DFT results

Task: estimate the r²SCAN+rVV10 result for TlTe2 (space group Pmmm).
Answer: cell volume V 608.2 Å³, number of formula units Z 6 and volume per atom 33.79 Å³

Task: estimate the r²SCAN result for SrRhH7 (space group C2).
Answer: unit cell volume (Z = 2) 173.0 Å³

Task: estimate the rVV10 result for sulvanite-type copper niobium selenide.
Answer: conventional cell volume (8 atoms) 185.5 Å³

Task: estimate the r²SCAN+rVV10 result for orthorhombic tin monoselenide (space group Pnma).
Answer: cell volume V 217.3 Å³ and number of atoms in the cell 8

Q: What does PBEsol give for TaV2Nb3C6 (space group C2/m)?
A: The unit-cell volume is 247.6 Å³, the number of atoms in the cell is 24 and the volume per atom is 10.32 Å³.

Q: What does HSE06 give for Zn2SnGeSb4 (space group I-4)?
A: The unit-cell volume (16 atoms) is 482.9 Å³.

Q: What does PBE+D3(BJ) give for Sn4Se5Te3 (space group Cm)?
A: The conventional cell volume is 689.7 Å³ and the number of formula units Z is 2.

Task: estimate the r²SCAN result for BiHf17Sn6O48 (space group P2).
Answer: unit cell volume (144 atoms) 1764 Å³

Q: What does r²SCAN give for Nd2Hg7 (space group P-3m1)?
A: The cell volume is 220.2 Å³, the number of atoms in the cell is 9 and the volume per atom is 24.47 Å³.

Task: estimate the PET-MAD-S 1.6 (machine-learned potential) result for Ta2GaC (space group R-3m).
Answer: volume of the unit cell (hexagonal axes) 170.2 Å³, number of atoms in the cell 12 and volume per atom 14.18 Å³

Task: estimate the r²SCAN result for Sc4FeAl3 (space group P4/mmm).
Answer: volume of the conventional unit cell (8 atoms) 148.4 Å³

Q: What does r²SCAN give for Ta2CrWN2 (space group P21/m)?
A: The unit cell volume (Z = 2) is 141.4 Å³ and the volume per atom is 11.79 Å³.

Task: estimate the PET-OMat-S (machine-learned potential) result for Ta2NbCN2 (space group Imm2).
Answer: cell volume V 282.5 Å³ and number of atoms in the cell 24

Task: estimate the LDA result for Mo3Ag (space group Immm).
Answer: unit cell volume (8 atoms) 122.9 Å³

Task: estimate the PBEsol result for AgCu2SbSe4 (space group I-42m).
Answer: cell volume (Z = 2) 376.2 Å³

Q: What does r²SCAN+rVV10 give for Pt2Ni3Ge4 (space group P3m1)?
A: The cell volume is 130.9 Å³, the number of formula units Z is 1 and the volume per atom is 14.55 Å³.

Task: estimate the PET-OMat-S (machine-learned potential) result for tetragonal pentamolybdenum trisilicide.
Answer: conventional cell volume (Z = 4) 460.7 Å³

Task: estimate the HSE06 result for CsLaP4O12 (space group P2_1).
Answer: volume of the conventional unit cell 596.5 Å³, number of atoms in the cell 36 and volume per atom 16.57 Å³

Q: What does rMS-RPBEl give for NbW (space group Fd-3m)?
A: The unit cell volume is 265.9 Å³ and the number of atoms in the cell is 16.

Task: estimate the r²SCAN result for La3Pt13B2 (space group P6/mmm).
Answer: cell volume 313.4 Å³ and number of atoms in the cell 18

Q: What does r²SCAN+rVV10 give for PbSnTe2 (space group Amm2)?
A: The cell volume is 262.3 Å³ and the number of formula units Z is 2.

Q: What does r²SCAN give for Ti2VC3 (space group P-3m1)?
A: The unit cell volume is 58.14 Å³, the number of atoms in the cell is 6 and the volume per atom is 9.690 Å³.

Task: estimate the PBEsol result for Ac2MgIn (space group Fm-3m).
Answer: volume of the conventional unit cell (Z = 4) 527.7 Å³ and volume per atom 32.98 Å³

Task: estimate the r²SCAN result for Cu2InGaSe2Te2 (space group C2).
Answer: unit cell volume 415.4 Å³ and number of formula units Z 2